BaAgP3O9 (No. 19), point defect C_O, crystallographic site 4a located at 0.08, 0.4, 0.77 by r2SCAN with HSE06 band edges (remark: further charges may be stable) => N_unpaired (q = -1) 1, N_unpaired (q = -2) 0.00
AgPtO2 (No. 10), point defect V_O, Wyck. pos. 2m, x/a = 0.27, y/b = 0, z/c = 0.37 by r2SCAN with HSE06 band edges => N_unpaired (q = 0) 0.00, N_unpaired (q = -1) 1, N_unpaired (q = -2) 0.00
TlAlSiO4 (No. 62), point defect V_Tl by r2SCAN with HSE06 band edges (remark: further charges may be stable) => N_unpaired (q = 0) 1, N_unpaired (q = -1) 0.00
zircon-type LuVO4 (No. 141), point defect Cl_O by r2SCAN with HSE06 band edges (remark: further charges may be stable) => N_unpaired (q = +1) 0.00, N_unpaired (q = 0) 1
Ba3W2O9 (No. 167), point defect Ba_i by r2SCAN with HSE06 band edges => N_unpaired (q = +2) 0.00, N_unpaired (q = +1) 1, N_unpaired (q = 0) 0.00
beta-Si3N4, point defect C_Si by r2SCAN with HSE06 band edges => N_unpaired (q = +1) 1, N_unpaired (q = 0) 0.00, N_unpaired (q = -1) 1, N_unpaired (q = -2) 0.00
tetragonal double perovskite Sr2GaSbO6, point defect V_Sb by r2SCAN with HSE06 band edges => N_unpaired (q = -4) 1, N_unpaired (q = -5) 0.00
Ba2CaF6 (No. 71), point defect F_i by r2SCAN with HSE06 band edges => N_unpaired (q = +1) 0.00, N_unpaired (q = 0) 1, N_unpaired (q = -1) 0.00